{"formula": "Na3MoO3N", "sg": "Pmn21", "xc": "r2SCAN", "conventional cell volume (Z = 2) [Å³]": 250.9}
{"formula": "WC-type VN", "xc": "PW91", "conventional cell volume [Å³]": 17.35, "number of atoms in the cell": 2, "volume per atom [Å³]": 8.675}
{"formula": "NiAl", "sg": "P-6m2", "xc": "PBEsol", "conventional cell volume [Å³]": 24.42, "number of atoms in the cell": 2}
{"formula": "Ag3PSe4", "sg": "P-43m", "xc": "N12", "conventional cell volume (8 atoms) [Å³]": 199.3}
{"formula": "Ba2Ti2O5", "sg": "P4/mmm", "xc": "r2SCAN", "conventional cell volume (Z = 1) [Å³]": 129.3, "volume per atom [Å³]": 14.37}
{"formula": "ReP", "sg": "Pnma", "xc": "r2SCAN", "conventional cell volume (Z = 4) [Å³]": 109.5}
{"formula": "KNaNi2F6", "sg": "Cmcm", "xc": "r2SCAN", "conventional cell volume (40 atoms) [Å³]": 485.6, "volume per atom [Å³]": 12.14}
{"formula": "Rb6V11O28", "sg": "Cm", "xc": "r2SCAN+U", "conventional cell volume [Å³]": 1384, "number of atoms in the cell": 90, "volume per atom [Å³]": 15.38}
{"formula": "Ga4Te3Se", "sg": "P3m1", "xc": "r2SCAN+D3(BJ)", "conventional cell volume [Å³]": 231.7, "number of formula units Z": 1}
{"formula": "Ra2ScPuO6", "sg": "Fm-3m", "xc": "r2SCAN+U", "conventional cell volume (Z = 4) [Å³]": 627.6, "volume per atom [Å³]": 15.69}
{"formula": "LiBeBi", "sg": "P4/nmm", "xc": "PET-OMat-S (machine-learned potential)", "conventional cell volume [Å³]": 114.2, "number of atoms in the cell": 6}
{"formula": "TiNbN2", "sg": "P4/mmm", "xc": "SevenNet-l3i5 (machine-learned potential)", "conventional cell volume (Z = 1) [Å³]": 41.49}
{"formula": "Cs2ZnGeCl6", "sg": "R3m", "xc": "r2SCAN+rVV10", "conventional cell volume (hexagonal axes) [Å³]": 997.8, "number of atoms in the cell": 30}
{"formula": "HfTiTe3", "sg": "P21/m", "xc": "PBEsol", "conventional cell volume [Å³]": 250.7, "number of atoms in the cell": 10}
{"formula": "Li4TiSiO6", "sg": "Cm", "xc": "r2SCAN", "conventional cell volume (24 atoms) [Å³]": 249.4, "volume per atom [Å³]": 10.39}
{"formula": "TiSe2", "sg": "I41/amd", "xc": "GFN1-xTB (tight binding)", "remark": "doubtful: it relaxed to a cell whose proportions differ from the given one's by over 8%", "conventional cell volume [Å³]": 274.6, "number of atoms in the cell": 12}